DFT results

1. NaGaSi2N4 in Pc: r²SCAN+rVV10 total magnetic moment 0.00 μB/formula unit
2. Ba2MnTeO6 in P4/mmm: BEEF-vdW (remark: another spin order may be lower) net magnetic moment 3.97 μB/formula unit
3. MnHPO4 in Cm: r²SCAN+U magnetic moment per formula unit 0.00 μB
4. AgSbS2 in P21/m: r²SCAN+rVV10 net moment 0.00 μB/formula unit
5. Mn2S3 in R-3c: optB86b-vdW magnetic moment per formula unit 0.00 μB
6. ilmenite TiFeO3: DFT-r2SCAN magnetic moment 4.0 μB per formula unit
7. MnFeCo2 in I-4m2: DFT-PBE (remark: not the ground state) total magnetic moment 3.88 μB/formula unit
8. CuTaS3 in Pnma: r²SCAN+rVV10 net magnetic moment 0.00 μB/formula unit
9. NpNi2Pb2 in I4/mmm: DFT (LDA) total magnetic moment per formula unit 0.00 μB
10. Sb2SiTe4 in R-3m: HSE06+D3 total spin moment 0.00 μB per formula unit
11. FeNi2 in I4/mmm: DFT-r2SCAN total magnetic moment 4.23 μB per formula unit
12. IrTaO4 in P21/c: DFT-HSE06 magnetic moment 0.00 μB per formula unit
13. Tl6W2TeO18 in P321: r²SCAN+rVV10 net magnetic moment 0.00 μB per formula unit
14. NaAlSn4Ge in P1: r²SCAN+rVV10 total magnetic moment per formula unit 0.00 μB
15. WMnMoAl in F-43m: DFT-r2SCAN (remark: another spin order may be lower) total spin moment per formula unit 3.19 μB
16. FeHg3OF6 in P63mc: DFT-r2SCAN total spin moment 0.00 μB/formula unit
17. BaCaSi in Pnma: DFT-PBE total magnetic moment per formula unit 0.00 μB
18. Fe5Co2Pt in R3m: DFT-r2SCAN (remark: another spin order may be lower) net moment per formula unit 18.62 μB
19. NaFe2IO6 in R3: DFT-r2SCAN total magnetic moment 0.00 μB/formula unit
20. CaHfPt2 in Fm-3m: DFT-r2SCAN net magnetic moment 0.00 μB/formula unit
21. RbCoSe2 in C2/c: r²SCAN+rVV10 total magnetic moment 0.00 μB per formula unit
22. LuTiGe in P4/nmm: DFT-r2SCAN net moment 0.52 μB/formula unit
23. Ag2InAlO4 in Pbcm: DFT-r2SCAN net magnetic moment 0.00 μB/formula unit
24. FeNbV2O8 in P2/m: r²SCAN+U (remark: the magnetic order is undecided) total magnetic moment per formula unit 3.0 μB